Simulation summary

BeCdSSe (space group Pmn2_1), +1.6% biaxial strain in the (001) plane by PBEsol -> lowest q = 0 optical phonon frequency ν_opt (minus sign if imaginary) 46.96 1/cm, mean electronic dielectric constant ε∞ 6.327, directionally averaged long-wavelength refractive index 2.515
SbB3As4 (space group P-4m2) by LDA -> lowest q = 0 optical phonon frequency ν_opt (minus sign if imaginary) -55.17 1/cm
ordered Sn0.9Si0.1 (space group R3m), +1% biaxial strain in the (0001) plane by r2SCAN -> lowest q = 0 optical phonon frequency ν_opt (minus sign if imaginary) 28.39 1/cm
Cd2OS (space group P3m1), at 1.5 GPa by PBEsol -> lowest q = 0 optical phonon frequency ν_opt (minus sign if imaginary) 36.95 1/cm